Calculations on monoclinic TiRuTeO₇ in C2 with r²SCAN+rVV10 yield a volume of the conventional unit cell (Z = 4) of 431.6 Å³ and a volume per atom of 10.79 Å³.
With r2SCAN meta-GGA, we obtain for tetragonal Rb₂TlTaO₄ in I4̄ a unit-cell volume (Z = 2) of 355.2 Å³.
With DFT (PBEsol), we obtain for VNbC2 in R-3m a volume of the conventional unit cell (hexagonal axes, 12 atoms) of 118.8 Å³.
With r2SCAN meta-GGA, we obtain for tetragonal Ba₂LaReO₆ in I4/m a cell volume of 317.0 Å³ and a number of atoms in the cell of 20.
With DFT-LDA, we obtain for rhombohedral Hg₂SSe in R3m (remark: doubtful) a cell volume (hexagonal axes) of 317.6 Å³ and a number of formula units Z of 3.
Calculations on ZnSiO3 in Amm2 with DFT (PBEsol) yield a volume of the unit cell of 130.6 Å³ and a number of formula units Z of 2.
With DFT-LDA, we obtain for monoclinic ZrSnTe₄ in P2/m a cell volume V (6 atoms) of 178.3 Å³.
With GFN1-xTB (tight binding), we obtain for tetragonal Be₄ZnSe₅ in I4̄m2 a conventional cell volume (Z = 2) of 367.6 Å³ and a volume per atom of 18.38 Å³.
Calculations on monoclinic FeNb₂O₆ in C2/m with PET-OMat-S (machine-learned potential) yield a cell volume V (18 atoms) of 235.9 Å³ and a volume per atom of 13.10 Å³.
Calculations on InAlSb2 in R3m with r2SCAN meta-GGA yield a unit cell volume (hexagonal axes) of 387.2 Å³, a number of atoms in the cell of 12 and a volume per atom of 32.27 Å³.
Calculations on tetragonal BaMgAsF in P4/nmm with SevenNet-l3i5+D3(BJ) (machine-learned potential) yield a unit-cell volume of 183.4 Å³ and a number of atoms in the cell of 8.
With r²SCAN+rVV10, we obtain for rhombohedral TiGaCl₆ in R3 a volume of the unit cell (hexagonal axes, Z = 3) of 568.6 Å³.
With DFT-LDA, we obtain for hexagonal NbWIr₆ in P6̄m2 a unit-cell volume (Z = 1) of 114.7 Å³.
Calculations on In2Ga2SbP3 in Cmm2 with DFT-LDA yield a unit cell volume of 385.5 Å³, a number of atoms in the cell of 16 and a volume per atom of 24.09 Å³.
Calculations on monoclinic CoIn₂Te₄ in C2 with r2SCAN meta-GGA yield a unit cell volume of 472.2 Å³, a number of atoms in the cell of 14 and a volume per atom of 33.73 Å³.
Calculations on monoclinic Al₃Ga₂Sb₂As₃ in Cm with PET-OMAD-S (machine-learned potential) yield a conventional cell volume of 500.6 Å³ and a number of atoms in the cell of 20.
With PET-OMat-S (machine-learned potential), we obtain for trigonal YSc₂S₃ in P3̄m1 a unit-cell volume of 113.3 Å³, a number of atoms in the cell of 6 and a volume per atom of 18.89 Å³.
Calculations on monoclinic KCmSiS₄ in P2₁ with r²SCAN+rVV10 yield a cell volume (14 atoms) of 344.8 Å³.
With r²SCAN+rVV10, we obtain for rhombohedral KHgBi in R3m a unit cell volume (hexagonal axes, Z = 3) of 338.6 Å³.
Calculations on MgZnSi2N4 in Pc with DFT (PBE) yield a unit-cell volume of 171.2 Å³ and a number of formula units Z of 2.
With DFT (PBEsol), we obtain for monoclinic PdZn₂ in C2/m a unit cell volume of 165.5 Å³ and a number of formula units Z of 4.
With r2SCAN meta-GGA, we obtain for monoclinic Nb₄VCrC₂N₄ in Cm a volume of the unit cell (Z = 2) of 245.7 Å³ and a volume per atom of 10.24 Å³.
With DFT (PBEsol), we obtain for trigonal BaMg₂Bi₂ in P3̄m1 a cell volume V of 166.5 Å³ and a number of formula units Z of 1.
With DFT (PBEsol), we obtain for ZrFe2Al in Immm a cell volume V (Z = 2) of 106.8 Å³.